First-principles data

HoAgS2 in P43212 / DFT-r2SCAN / volume of the unit cell (Z = 8) 714.9 Å³
RuFeP4 in P2/m / DFT-PBEsol / unit cell volume 79.95 Å³ / number of atoms in the cell 6
ScInSb2 in C2221 / r2SCAN+rVV10 / unit cell volume (Z = 4) 402.2 Å³
beta-brass (CuZn) in Pm-3m / DFT (LDA) / unit cell volume 23.82 Å³ / number of atoms in the cell 2 / volume per atom 11.91 Å³
Cu2GeS4 in I-42m / PET-OMat-S (machine-learned potential) / conventional cell volume (Z = 2) 280.6 Å³
MgZnO2 in P4/mmm / PW91 / volume of the conventional unit cell 39.52 Å³ / number of formula units Z 1 / volume per atom 9.881 Å³
rock-salt ScS / PET-OMat-S (machine-learned potential) / unit cell volume (Z = 4) 142.4 Å³
α-MnSO4 / revPBE / volume of the unit cell 316.3 Å³ / number of atoms in the cell 24
TaNbMo2 in C2/m / PET-OMat-S (machine-learned potential) / cell volume 135.4 Å³ / number of formula units Z 2 / volume per atom 16.92 Å³
TiVPt14 in P4/mmm / DFT-r2SCAN / unit-cell volume (16 atoms) 241.3 Å³
CaAl2P2 in R-3m / DFT-r2SCAN / cell volume V (hexagonal axes, Z = 3) 320.6 Å³
CuHgInTe3 in Cm / DFT-r2SCAN / cell volume V (12 atoms) 383.6 Å³ / volume per atom 31.97 Å³
GaS in R-3m / r2SCAN+rVV10 / unit cell volume (hexagonal axes) 259.0 Å³ / number of atoms in the cell 12
GaAl2B2N5 in R3m / DFT-r2SCAN / unit cell volume (hexagonal axes, Z = 3) 265.1 Å³
SrPd2Ga in R-3m / DFT-HSE06 / unit cell volume (hexagonal axes, Z = 3) 266.0 Å³ / volume per atom 22.16 Å³
Pr2ZrO2 in I4/mmm / MACE-MPA-0 (machine-learned potential) / unit-cell volume 230.9 Å³ / number of atoms in the cell 10